Computed values

C16H11Cl4CsO6 in P-1 was studied in r2SCAN+rVV10, where its modulus of rigidity equals 4.8 GPa, its Young's modulus E equals 12.8 GPa, its lateral contraction ratio ν equals 0.32, its mass density equals 1.97 g/cc, its inverse volume compressibility equals 10.8 GPa and its universal anisotropy index (5G_V/G<sub>R</sub> + K<sub>V</sub>/K<sub>R</sub> − 6) equals 3.4.
Within r2SCAN+rVV10, Cu<sub>2</sub>CaO<sub>2</sub> in #141 is found to have a modulus of rigidity of 33 GPa and a Young's modulus E of 89 GPa.
Within PBEsol, Au<sub>3</sub>PdH in #123 is found to have a modulus of rigidity of 28 GPa and a Young's modulus E of 80 GPa.
Within r2SCAN, AlTa<sub>3</sub>B<sub>4</sub> in #47 is found to have a modulus of rigidity of 124 GPa, a Young's modulus E of 321 GPa, a lateral contraction ratio ν of 0.29, a mass density of 11.7 g/cc, an inverse volume compressibility of 256 GPa and a universal anisotropy index (5G_V/G<sub>R</sub> + K<sub>V</sub>/K<sub>R</sub> − 6) of 0.70.
CuGeO<sub>3</sub> in #14 was studied in r2SCAN, where its modulus of rigidity equals 73.8 GPa, its Young's modulus E equals 195 GPa, its lateral contraction ratio ν equals 0.32, its mass density equals 5.99 g/cc, its inverse volume compressibility equals 178 GPa and its universal anisotropy index (5G_V/G<sub>R</sub> + K<sub>V</sub>/K<sub>R</sub> − 6) equals 0.36. In the lab, CuGeO3 (Pmma) shows a density of 5.1 g/cm³ (300 K) and a bulk modulus of 40 GPa.
Ga<sub>4</sub>RhFeY<sub>2</sub> in #38 was studied in r2SCAN, where its modulus of rigidity equals 50.5 GPa, its Young's modulus E equals 130 GPa, its lateral contraction ratio ν equals 0.29, its mass density equals 7.12 g/cc, its inverse volume compressibility equals 100 GPa and its universal anisotropy index (5G_V/G<sub>R</sub> + K<sub>V</sub>/K<sub>R</sub> − 6) equals 0.58.
Within r2SCAN, ZrHf in #51 is found to have a modulus of rigidity of 51.5 GPa, a Young's modulus E of 132 GPa, a lateral contraction ratio ν of 0.29, a mass density of 9.77 g/cc, an inverse volume compressibility of 103 GPa and a universal anisotropy index (5G_V/G<sub>R</sub> + K<sub>V</sub>/K<sub>R</sub> − 6) of 0.04.
Within r2SCAN+U, WCrYO<sub>6</sub> in #33 is found to have a modulus of rigidity of 99.3 GPa, a Young's modulus E of 252 GPa, a lateral contraction ratio ν of 0.27, a mass density of 6.78 g/cc, an inverse volume compressibility of 180 GPa and a universal anisotropy index (5G_V/G<sub>R</sub> + K<sub>V</sub>/K<sub>R</sub> − 6) of 0.32.
Mg3W2Al18 in Fd-3m was studied in r2SCAN, where its modulus of rigidity equals 67.4 GPa, its Young's modulus E equals 165 GPa, its lateral contraction ratio ν equals 0.23, its mass density equals 3.97 g/cc, its inverse volume compressibility equals 100 GPa and its universal anisotropy index (5G_V/G<sub>R</sub> + K<sub>V</sub>/K<sub>R</sub> − 6) equals 0.04.
Within r2SCAN, WUO<sub>5</sub> in #54 is found to have a modulus of rigidity of 70 GPa and a Young's modulus E of 180 GPa.
Rb2Mg2S3 in C2/m was studied in r2SCAN+rVV10, where its modulus of rigidity equals 16 GPa and its Young's modulus E equals 40 GPa.
SmPd2Al3 in P6/mmm was studied in r2SCAN, where its modulus of rigidity equals 68 GPa and its Young's modulus E equals 172 GPa.